Calculated properties

[r2SCAN+rVV10] AgNb3S8V (space group R3m): magnetic polarization J = 0.096 T, spin polarization at E_F = -27 %
[r2SCAN+U] cobalt manganite (space group P4_1): magnetic polarization J = 0.77 T [lab value: CoMn2O4 (spinel): saturation moment per atom 0.014 μB (4 K)]
[r2SCAN+U] Na2LiMoCl6 (space group R3): magnetic polarization J = 0.15 T